Computed values

We ran r²SCAN on the 193Ir Mössbauer spectrum of IrHfInO$_6$ (space group P4$_2$nm) and found that its isomer shift against Ir metal (Ir) is -0.16 mm/s.
When the 193Ir Mössbauer spectrum of Hf4IrAs (space group P4/mcc) is calculated with r²SCAN, the isomer shift against Ir metal (Ir) is 2.19 mm/s.